Simulation summary

When Sr2MnO4 (No. 14) is calculated with r²SCAN+U, the CBM effective mass is 3.60 m₀. When AlAsO4 (No. 65) is calculated with LAK, the CBM effective mass is 0.33 m₀. We ran DFT-PBEsol on BeHg2Zn2Te5 (No. 160) and found that its CBM effective mass is 0.04 m₀. We ran DFT-HSE06 on Cs2Rb2Mg4Sb3As (No. 107) and found that its CBM effective mass is 0.22 m₀. When ordered InSe0.75S0.25 (No. 8) is calculated with r²SCAN+D4, the CBM effective mass is 0.14 m₀. When CmPoBr (No. 129) is calculated with r²SCAN+rVV10, the CBM effective mass is 0.37 m₀. When WTeCl4 (No. 2) is calculated with rVV10 (remark: doubtful), the CBM effective mass is 2.18 m₀. When Ba3ZnNp2O9 (No. 164) is calculated with DFT-r2SCAN, the CBM effective mass is 4.10 m₀. We ran r²SCAN+rVV10 on Cs4ScNp3S8 (R-3m) and found that its CBM effective mass is 0.45 m₀. When Ba3GeO5 (No. 215) is calculated with DFT-r2SCAN, the CBM effective mass is 0.42 m₀. When Zn3SeS2 (No. 9) is calculated with DFT-r2SCAN, the CBM effective mass is 0.18 m₀. We ran r²SCAN+U on Mo2O3 (No. 167) and found that its CBM effective mass is 2.10 m₀. When Zn2InSbO6 (No. 146) is calculated with DFT-r2SCAN, the CBM effective mass is 0.24 m₀. We ran DFT-r2SCAN on CsLiSeO4 (F-43m) and found that its CBM effective mass is 0.66 m₀. When LiLu2NbO6 (No. 14) is calculated with DFT-PBEsol, the CBM effective mass is 1.22 m₀. We ran r²SCAN+rVV10 on IrI2Br (No. 12) and found that its CBM effective mass is 0.98 m₀. We ran DFT-r2SCAN on La20Cu9O40 (No. 2) and found that its CBM effective mass is 5.20 m₀. When K4Ti4OI12 (No. 8) is calculated with r²SCAN+U+rVV10, the CBM effective mass is 38.00 m₀. We ran r²SCAN+D3(BJ) on SeS (No. 1) (under an applied pressure of 1.5 GPa) (remark: doubtful) and found that its CBM effective mass is 1.01 m₀. When ordered Sn0.2Ge0.2Si0.6 (No. 12) is calculated with revTPSS (remark: doubtful), the CBM effective mass is 0.24 m₀. We ran DFT-r2SCAN on Cs2LiH3 (No. 63) and found that its CBM effective mass is 0.78 m₀. We ran DFT-r2SCAN on CsBaAu3H6 (No. 146) and found that its CBM effective mass is 0.54 m₀. When PdAsO4 (No. 15) is calculated with DFT-r2SCAN, the CBM effective mass is 16.00 m₀. When ZrTiPt2Sn2 (Pm) is calculated with DFT-r2SCAN, the CBM effective mass is 1.20 m₀.